Ag2NiMn2S6 (C2/m) by DFT-r2SCAN => formation energy from the elements -0.53 eV atom⁻¹
Na3Sm3HfS8 (R-3m) by DFT-r2SCAN => m* of holes parallel to the (001) plane 1.0 m0, m_h* (∥ c) 1.7 m0
(NO2)2Zr4(NO3)(PO4)2(OH)F10 (P1) by DFT-r2SCAN => B_0 21 GPa
monoclinic GaVO₄ (gallium vanadate) (No. 12) by HSE06, on the structure from r2SCAN+U, of the electrons alone, at long wavelengths => n (HSE06) 2.156, HSE06 birefringence 0.275